DFT (r2SCAN) predicts that a neutral zinc monovacancy in alpha-zinc pyrovanadate (Zn-rich) has a change of net moment of 0.0 μB.

r2SCAN+rVV10 gives K2CrNp2Se6 (space group C2/m) a site moments (Cr) of 3.05 μB.

r2SCAN+rVV10 gives tetragonal SrSbSe2F (space group P4/nmm, No. 129) an absorption of a small sphere in water (400 to 700 nm) of 23 μm²/μm³ and an absorption of a small sphere in water (700 to 1350 nm) of 3.3 μm²/μm³.

r2SCAN with HSE06 band edges predicts that a cobalt-on-calcium antisite in orthorhombic Co2CaO4 (space group Pnma, No. 62) (in the growth that favours it most) has a formation energy with Fermi level at valence band top (charge +1) of 0.96 eV.